triclinic VIr₈Ni₂ (space group No. 2), Pd_Ir center (site 4 of 4), 1 out of 24 by HSE12 -> density of electronic states g(E) within roughly 0.4 eV on either side of the Fermi level 0.601 states/eV per atom
ZrScRh10 (space group C2/m), -2.25% uniaxial strain along [100], other dimensions held by DFT (r2SCAN) -> frequency of the lowest Γ-point optical mode (negative values denote imaginary frequencies) 93.73 cm^-1
rhombohedral PbSn₄Te₅ (space group No. 166) by MACE-MPA-0 (machine-learned potential) -> ΔEf -0.33 eV atom⁻¹
tetragonal YMn₄C₄ (space group No. 87), (310) face by DFT (r2SCAN) -> vacuum work function 4.14 eV